DFT results

r2SCAN meta-GGA run on NiCrO4 [Cmcm] finished: net magnetic moment per formula unit = 0.00 μB
r2SCAN+rVV10 run on In2TeSe4 [I4/m, No. 87] finished: net magnetic moment = 0.00 μB per formula unit
r2SCAN meta-GGA run on MnSc2In2Al3O12 [P-6m2] finished: total spin moment = 0.00 μB/formula unit
r2SCAN meta-GGA run on MgCs3H5 [I4/mcm, No. 140] finished: magnetic moment per formula unit = 0.00 μB
r2SCAN meta-GGA run on MnCr2Zn2O8 [P2_1/c, No. 14] (remark: another spin order may be lower) finished: magnetic moment = 6.99 μB per formula unit
LDA (VWN) run on CoNiFe2 [Imm2] (remark: another spin order may be lower) finished: total spin moment = 6.07 μB per formula unit
r2SCAN meta-GGA run on LiFe5Pd2N2 [I4/mmm] finished: magnetic moment = 14.87 μB per formula unit
r2SCAN meta-GGA run on Hf3LiN4 [R-3m, No. 166] finished: magnetic moment = 0.00 μB/formula unit
PBE+U run on MoNiCa2O6 [Fm-3m, No. 225] (remark: another spin order may be lower) finished: total spin moment = 2.0 μB per formula unit
HSE06 hybrid DFT run on Ga2Mg2Te5 [P-3m1, No. 164] finished: magnetic moment = 0.00 μB per formula unit
HSEsol run on Zr2PdZn11Ba12S28 [Cm, No. 8] finished: total spin moment = 0.00 μB/formula unit
r2SCAN meta-GGA run on Ag5LaBa2Se6 [C2/m, No. 12] finished: total magnetic moment = 0.00 μB per formula unit
r2SCAN meta-GGA run on Hf3TiN4 [R-3m] finished: total magnetic moment per formula unit = 0.00 μB
HSEsol run on CrAu5 [Pm] finished: net moment = 0.00 μB per formula unit
SCAN run on nickel metasilicate (NiSiO3) [R-3, No. 148] (remark: other calculations of this phase find no net moment) finished: total magnetic moment = 2.0 μB per formula unit
TASK run on MnInAsSe [R3m] (remark: not the ground state) finished: magnetic moment = 5.0 μB/formula unit
r2SCAN+rVV10 run on PbRb3Sb3 [Cm, No. 8] finished: total spin moment = 0.00 μB/formula unit
r2SCAN meta-GGA run on Ba3Zr2O7 [I4/mmm] finished: net magnetic moment = 0.00 μB/formula unit
r2SCAN meta-GGA run on InZr3C2 [P6_3/mmc, No. 194] finished: magnetic moment = 0.00 μB per formula unit
r2SCAN meta-GGA run on Mo5Mn3Mg2N10 [R3m, No. 160] finished: magnetic moment = 0.00 μB per formula unit
GGA-PBE run on FeCo [Cmmm, No. 65] finished: net magnetic moment = 4.35 μB per formula unit
r2SCAN+D4 run on Hg2SbF7 [C2] finished: total spin moment = 0.00 μB/formula unit
r2SCAN+rVV10 run on Bi3Pa5Sb [P6_3/mcm, No. 193] (remark: the magnetic order is undecided) finished: magnetic moment = 0.00 μB per formula unit
GGA-PBE run on barium calcium tungstate (Ba2CaWO6) [C2/m, No. 12] finished: magnetic moment = 0.00 μB/formula unit